Q: What does DFT (r2SCAN) give for GdMoC2 (Pnma)?
A: The elastic tensor component C11 is 351 GPa, the elastic tensor component C12 is 146 GPa, the elastic tensor component C13 is 128 GPa, the elastic tensor component C22 is 254 GPa, the elastic tensor component C23 is 154 GPa and the elastic tensor component C33 is 338 GPa.

Task: estimate the DFT (r2SCAN) result for Tl2MgHfO6 (R3, no. 146).
Answer: me* 0.33 m_e

Q: What does r2SCAN+rVV10 with HSE06 band edges give for cubic Ag(111) on an orthorhombic BaPdS2(010) substrate, lattice match 3 (remark: this method failed a lab check: a barrier's change between two metals on one substrate)?
A: The Schottky barrier height for electrons is 0.139 eV and the Schottky barrier height for holes is 1.06 eV.

Task: estimate the optB88-vdW result for V2Ag (Fmmm, no. 69).
Answer: V/N 15 Å3/atom

Task: estimate the SCAN0 result for Rb2SF4Br2 (I4/mmm, no. 139).
Answer: computed band gap 2.7 eV

Task: estimate the r2SCAN with HSE06 band edges result for a P interstitial (P_i) in GaAl2P3 (Cc, no. 9).
Answer: transition level ε(+/0) measured from the VBM 1.18 eV, transition level ε(+/0) measured down from the CBM 1.11 eV, transition level ε(0/-) measured from the VBM 1.26 eV and transition level ε(0/-) measured down from the CBM 1.03 eV

Task: estimate the DFT (r2SCAN) result for Rb5AgSOTe (P4mm, no. 99).
Answer: lowest optical phonon frequency at Γ (imaginary shown as negative) 32.74 cm⁻¹, average ε∞ 3.084 and direction-averaged n(0) 1.756

Task: estimate the DFT (r2SCAN) result for FeCuGe (Cmcm, no. 63).
Answer: V/N 13 Å3/atom

Q: What does r2SCAN+rVV10 give for FrRb2Ag3P2 (R-3m, no. 166)?
A: The E above hull is 0.0 meV per atom, the theoretical density is 5.60 g/cc and the E_form (SOC) is -0.396 eV atom⁻¹.

Task: estimate the r2SCAN with HSE06 band edges result for LaRu2/4H-SiC(000-1) (remark: this method failed its lab check).
Answer: Schottky barrier height for electrons 1.36 eV and Schottky barrier height for holes 1.78 eV

Q: What does r2SCAN+rVV10 give for CmPoBr (P4/nmm, no. 129)?
A: The average QTAIM atomic volume of Cm is 21.6 Å3, the average Bader volume per Po atom is 41.1 Å3 and the average Bader volume per Br atom is 26.5 Å3.

Task: estimate the DFT (r2SCAN) result for Li2AgIn (F-43m, no. 216).
Answer: ωp 7.5 eV, Fermi velocity vF (rms) 1.11 ×10⁶ m/s, spin-summed density of states at the Fermi energy 0.31 per eV per atom, electron–phonon coupling constant λ 0.41, transport electron-phonon coupling constant 0.40 and phonon energy at which the cumulative transport electron-phonon coupling reaches half its total 13 meV